[HSE06] TiCuZnAl (#47) (remark: doubtful: it relaxed to a cell whose proportions differ from the given one's by over 8%): lowest optical phonon frequency at Γ (imaginary shown as negative) = 118.5 cm-1
[r2SCAN] CuFe2S4 (#160): electron effective mass for density of states calculations = 3.8 m₀, N_c at 300 K = 1.8e+20 per cm³, energy distance to the next-lowest conduction band with the same spin orientation = 0.12 eV, hole effective mass = 1.4 m₀, hole density-of-states effective mass = 2.7 m₀, effective density of states for holes at T = 300 K = 1.1e+20 per cm³
[r²SCAN with spin–orbit coupling] Ca6Sn2NCl (#225): valence-band spin-orbit splitting Δ_SO = 0.37 eV, valence-band spin-splitting energy = 0.00 meV, linear-in-k valence-band spin-splitting parameter = 0.00 eV Å, energy separation of the spin-split conduction bands = 0.00 meV, k-linear conduction-band spin-splitting coefficient = 0.00 eV Å
[r2SCAN] CaPtP (#187): ε_1 at 633 nm = -7.2, dielectric loss factor ε″ at 633 nm wavelength = 7.0
[r2SCAN] Hf4InC3 (#194): L* value = 76, CIE a* = 1, b* value = 5, chroma (C*_ab) = 6
[r2SCAN] ordered CdS0.5Se0.5 (#156), +2.25% shear strain between [11-20] and [1-100]: orientationally averaged effective hole mass (harmonic average) = 0.349 m₀, strain energy per atom = 0.665 meV/atom, stress in shear = 0.340 GPa
[r2SCAN] Ca4YS5 (#139): E_form = -2.41 eV/atom
[r²SCAN+rVV10] LaTeCl (P4/nmm): first-order pressure coefficient of the electronic gap = -50.7 meV/GPa, calculated V(dE_g/dV) = 3.17 eV, calculated change in the smallest direct energy gap per unit volumetric strain = 3.17 eV, incompressibility K = 62.5 GPa